Simulation summary

boron phosphide (BP) (P6₃/mmc, hexagonal), nanosheet, 3 ML by rev-vdW-DF2 → energy of cleavage 0.38 J/m²
cadmium chloride (CdCl₂) (R3̄m, rhombohedral), nanosheet, 2 ML by vdW-DF-cx → energy of cleavage 0.30 J/m²
Hg2AsI (R3m), sheet, 3 layers by PBE+D3(BJ) → energy of cleavage 0.32 J/m²
HfTaSe₂Te₂ (Pm, monoclinic), nanosheet, thickness 1 layer by PBE+D3(BJ) → energy of cleavage 0.56 J/m²
WSeTe (P63mc), sheet, 1 layer by PET-OMAD-S+D3(BJ) (machine-learned potential) → energy of cleavage 1.02 J/m²
1T-tin disulfide, nanosheet, 4 ML by PBEsol+D3(BJ) → energy of cleavage 0.53 J/m²
MoSeTe (Pm), sheet, 2 layers by PET-OMAD-S+D3(BJ) (machine-learned potential) → energy of cleavage 0.90 J/m²
γ-GaSe (R3m), sheet, 1 layer by r2SCAN+D3(BJ) → energy of cleavage 0.26 J/m²
arsenic trisulfide (As₂S₃) (P2₁/c, monoclinic), nanosheet, 2 ML by PBE+D3(BJ) → energy of cleavage 0.41 J/m²
TiMo₃S₆Se₂ (Cm, monoclinic), nanosheet, thickness 1 layer by PBE+D3(BJ) → energy of cleavage 0.60 J/m²
indium monoselenide (InSe) (R3m, rhombohedral), nanosheet, 2 ML by PET-MAD-S 1.6+D3(BJ) (machine-learned potential) → energy of cleavage 0.31 J/m²
tin zinc oxide Sn₅ZnO₆ (Pm, monoclinic), nanosheet, 2 ML by SevenNet-l3i5+D3(BJ) (machine-learned potential) → energy of cleavage 0.44 J/m²
ordered W₀.₅Mo₀.₅Te₂ (Cm, monoclinic), nanosheet, 3 ML by PBE+D3(BJ) → energy of cleavage 0.60 J/m²
CdI2-type magnesium iodide (P3̄m1, trigonal), nanosheet, 2 ML by PBE+D3(BJ) → energy of cleavage 0.22 J/m²
alpha-germanium selenide, nanosheet, thickness 1 layer by rev-vdW-DF2 → energy of cleavage 0.48 J/m²
lithium hydroxide (LiOH) (P4/nmm, tetragonal), nanosheet, 2 ML by rev-vdW-DF2 → energy of cleavage 0.26 J/m²